{"compound": "monoclinic AgHgAsS3", "space_group": "Cc, no. 9", "method": "GGA-PBE", "cell volume V [Å³]": 567.2, "number of formula units Z": 4, "volume per atom [Å³]": 23.63}
{"compound": "chalcopyrite Ga2PAs", "space_group": "I-42d, no. 122", "method": "r2SCAN+D3(BJ)-ATM", "volume of the unit cell [Å³]": 339.4, "number of atoms in the cell": 16, "volume per atom [Å³]": 21.21}
{"compound": "Mg3ZrTi2Pd6", "space_group": "Immm", "method": "HSE06 hybrid DFT", "cell volume V (24 atoms) [Å³]": 388.4}
{"compound": "HfZn2Al", "space_group": "P4/mmm", "method": "PET-OMat-S (machine-learned potential)", "cell volume [Å³]": 66.07, "number of atoms in the cell": 4}
{"compound": "rhombohedral BiSbSe2Te", "space_group": "R3m, no. 160", "method": "optB88-vdW", "unit cell volume (hexagonal axes, 15 atoms) [Å³]": 456.9, "volume per atom [Å³]": 30.46}
{"compound": "V5Mo2", "space_group": "I4/mmm", "method": "HSE03", "cell volume V (14 atoms) [Å³]": 191.2}
{"compound": "wurtzite InSb", "method": "PW91", "unit cell volume (Z = 2) [Å³]": 146.6}
{"compound": "rhombohedral PbSi7C8", "space_group": "R3m, no. 160", "method": "r2SCAN meta-GGA", "cell volume (hexagonal axes) [Å³]": 538.0, "number of atoms in the cell": 48, "volume per atom [Å³]": 11.21}
{"compound": "orthorhombic TaRh6Au2", "space_group": "Immm, no. 71", "method": "GGA-PBEsol", "cell volume (18 atoms) [Å³]": 265.7}
{"compound": "Ti2SiC", "space_group": "R-3m", "method": "r2SCAN meta-GGA", "cell volume (hexagonal axes, 12 atoms) [Å³]": 156.4}
{"compound": "rhombohedral Ga2Se2Te", "space_group": "R3m, no. 160", "method": "optB88-vdW", "volume of the conventional unit cell (hexagonal axes, 15 atoms) [Å³]": 371.8}
{"compound": "ScAgGa", "space_group": "Amm2", "method": "r2SCAN+rVV10", "unit cell volume (6 atoms) [Å³]": 108.9}